First-principles data

## MgTiGa2 (space group P4/mmm), +1.6% uniaxial strain along [001]
PBEsol+DMFT results
γ: 4.384 mJ/(mol K²)

## Ba3Ag4Ge2 (space group C2/m)
r²SCAN results
distance to the convex hull: 47 meV per atom
cohesive energy: 3.21 eV/atom
density of states at the Fermi level: 0.49 per eV per atom
band value of the electronic specific heat coefficient: 10.44 mJ/(mol K²)
D_calc: 6.21 g/cm³

## Pd3In (space group Pm-3m)
PBEsol+DMFT results
γ: 4.732 mJ/(mol K²)

## LaAgGa (space group Imm2)
r²SCAN results
distance to the convex hull: 0.0 meV per atom
cohesive energy: 3.78 eV/atom
density of states at the Fermi level: 0.44 per eV per atom
band value of the electronic specific heat coefficient: 3.15 mJ/(mol K²)
D_calc: 7.43 g/cm³

## amorphous Ge–S (26 at.% Ge and 74 at.% S)
r²SCAN+rVV10 results
remark: a learned potential made the glass
S_vib(300 K): 3.70 k_B per atom
zero-point vibrational energy: 43.5 meV per atom

## Sr2Pt2Cu (space group Immm)
r²SCAN results
distance to the convex hull: 0.0 meV per atom
cohesive energy: 4.49 eV/atom
density of states at the Fermi level: 0.31 per eV per atom
band value of the electronic specific heat coefficient: 3.65 mJ/(mol K²)
D_calc: 9.20 g/cm³
E_form (SOC): -0.692 eV/atom

## Ce2Sn5 (space group Cmmm)
r²SCAN results
distance to the convex hull: 0.0 meV per atom
cohesive energy: 4.07 eV/atom
density of states at the Fermi level: 0.59 per eV per atom
band value of the electronic specific heat coefficient: 9.80 mJ/(mol K²)
D_calc: 7.60 g/cm³
E_form (SOC): -0.603 eV/atom
experiment: Sommerfeld coefficient 44.03 mJ/(mol K²) (from above the ordering temperature)

## OsPS (space group P2_1/c)
r²SCAN results
entropy of lattice vibrations at 50 K: 2.4 J/(mol K)
entropy of lattice vibrations at 100 K: 12.0 J/(mol K)
entropy of lattice vibrations at 200 K: 37.5 J/(mol K)
entropy of lattice vibrations at 298 K: 60.0 J/(mol K)
entropy of lattice vibrations at 600 K: 107.1 J/(mol K)
entropy of lattice vibrations at 1000 K: 144.0 J/(mol K)

## Li4Sn (space group I4/m)
r²SCAN+rVV10, harmonic, at constant volume results
harmonic phonon specific heat Cph at 298 K using the r2SCAN functional: 109.5 J/(mol K)

## V4ZnC2As (space group P-6m2), +1.5% uniaxial strain along [11-20]
PBEsol+DMFT results
γ: 11.288 mJ/(mol K²)

## Y4Ni3Pd (space group Pm)
r²SCAN results
distance to the convex hull: 13 meV per atom
cohesive energy: 4.82 eV/atom
density of states at the Fermi level: 0.75 per eV per atom
band value of the electronic specific heat coefficient: 14.08 mJ/(mol K²)
D_calc: 6.41 g/cm³

## BaFeN2 (space group Cmce)
r²SCAN results
entropy of lattice vibrations at 50 K: 11.2 J/(mol K)
entropy of lattice vibrations at 100 K: 32.8 J/(mol K)
entropy of lattice vibrations at 200 K: 70.8 J/(mol K)
entropy of lattice vibrations at 298 K: 100.4 J/(mol K)
entropy of lattice vibrations at 600 K: 161.6 J/(mol K)
entropy of lattice vibrations at 1000 K: 210.8 J/(mol K)

## Ge3SnO8 (space group Pmmm)
PET-OMAD-S (machine-learned potential) results
frequency of the lowest Γ-point optical mode (negative values denote imaginary frequencies): 78.91 cm⁻¹
directionally averaged linear coefficient of thermal expansion (CTE) at 300 K: 5.640 10⁻⁶/K
average Grüneisen parameter at 300 K: 1.187
heat capacity at constant pressure (300 K): 217.2 J/(mol K)
entropy (298.15 K): 194.0 J/(mol K)

## Rh2TaSi (space group Cmcm)
r²SCAN results
distance to the convex hull: 44 meV per atom
cohesive energy: 6.65 eV/atom
density of states at the Fermi level: 0.35 per eV per atom
band value of the electronic specific heat coefficient: 3.32 mJ/(mol K²)
D_calc: 11.96 g/cm³
E_form (SOC): -0.769 eV/atom

## Ti2Co3CuIn2 (space group Pn-3m), double counting: fixed, bands: r2scan, kelvin: 600
r²SCAN+DMFT at 600 K with a fixed double counting results
proportion of states on the magnetic ions at the poorer edge of the DMFT band gap, defined as 0 if the gap is absent or set by a broad band: 0.00 %
electronic heat capacity coefficient by DMFT: 29.6 mJ/(mol K²)

## amorphous SiAlZrOx (Si:Al:Zr = 69:20:11)
r²SCAN+rVV10 results
remark: a learned potential made the glass
S_vib(300 K): 1.79 k_B per atom
zero-point vibrational energy: 97.9 meV per atom